Computed values

| compound | symmetry | theory | result | measured |
|---|---|---|---|---|
| rubidium silver cadmium telluride (RbAgCd3Te4) | Cm | r2SCAN+rVV10 | density 5.57 g/cm³; energy above competing phases 43 meV/atom; cohesive energy 2.56 eV/atom | - |
| rubidium manganese zirconium fluoride (RbMnZrF6) | F-43m | r2SCAN+U | density 3.74 g/cm³; energy above competing phases 227 meV/atom | - |
| Zr6N7 | C2/m | r2SCAN meta-GGA | density 5.77 g/cm³; energy above competing phases 155 meV/atom; cohesive energy 6.93 eV/atom; states at Fermi level 0.43 per eV per atom | - |
| SnHPO3·H2O | P1 | r2SCAN+rVV10 | density 3.51 g/cm³; energy above competing phases 51 meV/atom; cohesive energy 4.26 eV/atom | - |
| CaZnPb | P63mc | r2SCAN meta-GGA | density 6.98 g/cm³; energy above competing phases -14 meV/atom; cohesive energy 2.62 eV/atom; states at Fermi level 0.10 per eV per atom | - |
| vanadium tungsten nitride (VWN) | P4/nmm | DFT (PBEsol) | density 12.66 g/cm³; mean distance to the nearest neighbour 2.090 Å; lattice constant a 2.970 Å; lattice constant c 7.398 Å; mean distance from the V site to its first shell of neighbours 2.067 Å | - |
| lithium manganese arsenide (LiMnAs) | P-62m | r2SCAN meta-GGA | density 4.48 g/cm³; cohesive energy 3.17 eV/atom | LiMnAs (LiMnP type, P4/nmm): density 4.02 g/cm³ (measured density) |
| rock-salt LuSe | Fm-3m | r2SCAN+rVV10 | density 9.70 g/cm³; energy above competing phases 31 meV/atom; cohesive energy 5.44 eV/atom; states at Fermi level 0.45 per eV per atom | - |
| intermetallic IrCuBe2 | Fm-3m | r2SCAN meta-GGA | density 11.14 g/cm³; cohesive energy 5.07 eV/atom; states at Fermi level 0.28 per eV per atom | - |
| Lu6MoSb2 | P-62m | DFT (PBE) | density 9.76 g/cm³; energy above competing phases -39 meV/atom; cohesive energy 4.59 eV/atom; states at Fermi level 0.32 per eV per atom | - |
| intermetallic MgPd2Sn | P4/mmm | r2SCAN meta-GGA | density 8.68 g/cm³; energy above competing phases 108 meV/atom; cohesive energy 3.85 eV/atom; states at Fermi level 0.37 per eV per atom | - |
| K2LuReH6 | Fm-3m | r2SCAN+rVV10 | density 6.08 g/cm³; cohesive energy 2.95 eV/atom | - |